{"formula": "AgF11PdZr2 (100)", "sg": "No. 12", "case": "terminated by F over F and 2 F", "xc": "DFT-r2SCAN", "onset of empty surface states below the bulk CB edge [eV]": 0.92, "tensile surface stress τ averaged over in-plane directions [N/m]": 0.5}
{"formula": "BiSbSe3", "sg": "Pnma", "case": "(102) surface, ending in Se over Bi", "xc": "r2SCAN+rVV10", "onset of empty surface states below the bulk CB edge [eV]": 0.17, "tensile surface stress τ averaged over in-plane directions [N/m]": 0.2}
{"formula": "AgMnO4P (011)", "sg": "No. 2", "case": "terminated by 2 O over 2 O and Ag2MnP2", "xc": "r2SCAN+U", "onset of empty surface states below the bulk CB edge [eV]": 0.21, "tensile surface stress τ averaged over in-plane directions [N/m]": 2.1}
{"formula": "double perovskite La2MgO6Pt (111)", "case": "terminated by O over 3 O", "xc": "DFT-r2SCAN", "onset of empty surface states below the bulk CB edge [eV]": 1.65, "tensile surface stress τ averaged over in-plane directions [N/m]": 1.4}